Calculated properties

a film of fcc Au(110) on trigonal BaZnO<sub>2</sub>(01-12), lattice match 2 was studied in r²SCAN+rVV10 (remark: this method failed a lab check: work of separation), where its ideal work of separation equals 1.23 J m-2.
a film of cubic ScPd<sub>3</sub>(100) on cubic TiC(100) was studied in r²SCAN+rVV10, where its ideal work of separation equals 2.60 J m-2, its shortest interatomic distance across the interface equals 2.20 Å and its contact potential difference equals 0.163 eV.
an In(101)/TaN-terminated TaN(11−21) (ε-TaN type) stack was studied in r²SCAN+rVV10, where its ideal work of separation equals 1.78 J m-2, its work of adhesion (limited to the metal's work of cohesion) equals 1.03 J m-2, its contact angle θ equals 0 degrees and its interfacial separation equals 2.29 Å.
a film of tetragonal BaTe<sub>2</sub>(101) on tetragonal AlInAs<sub>2</sub>(100) [zincblende (110)] was studied in r²SCAN+rVV10, where its ideal work of separation equals 0.76 J m-2, its shortest interatomic distance across the interface equals 2.58 Å and its dipole potential step across the interface equals -0.61 eV.
a film of orthorhombic Nb<sub>2</sub>B<sub>3</sub>(010) on rhombohedral Ba<sub>2</sub>NF(0001) was studied in r²SCAN+rVV10 (remark: this method failed a lab check: work of separation), where its ideal work of separation equals 1.26 J m-2.
Cu(111) on RuB2(110) (ruthenium diboride structure) was studied in r²SCAN+rVV10, where its ideal work of separation equals 3.56 J m-2, its work of adhesion (limited to the metal's work of cohesion) equals 3.56 J m-2, its contact angle θ equals 23 degrees and its interfacial separation equals 1.69 Å.
P21/c Co2Al9(001) on P-6m2 WC(10-10) was studied in r²SCAN+rVV10, where its ideal work of separation equals 3.90 J m-2, its shortest interatomic distance across the interface equals 1.97 Å and its contact potential difference equals -1.09 eV.
Within r²SCAN+rVV10, K2PtCl4(001) grown on monoclinic HfZrO4(001) [ferroelectric hafnia (100)] is found to have an ideal work of separation of 0.23 J m-2, a shortest interatomic distance across the interface of 2.72 Å and a dipole potential step across the interface of -0.54 eV.
a film of fcc Ag(111) on tetragonal Ba<sub>2</sub>OTe(001) was studied in r²SCAN+rVV10 (remark: this method failed a lab check: work of separation), where its ideal work of separation equals 0.69 J m-2.
a film of rock-salt MgO(100) on cubic Y<sub>2</sub>O<sub>3</sub>(110) was studied in r²SCAN+rVV10, where its ideal work of separation equals 1.00 J m-2, its shortest interatomic distance across the interface equals 2.12 Å and its dipole potential step across the interface equals 0.285 eV.
a film of cubic TiW(100) [bcc (100)] on fcc Pb(100) was studied in r²SCAN+rVV10, where its ideal work of separation equals 2.36 J m-2, its shortest interatomic distance across the interface equals 2.87 Å and its contact potential difference equals 0.06 eV.
a film of fcc Au(110) on rhombohedral CaGa<sub>2</sub>As<sub>2</sub>(11-20) was studied in r²SCAN+rVV10 (remark: this method failed a lab check: work of separation), where its ideal work of separation equals 1.66 J m-2.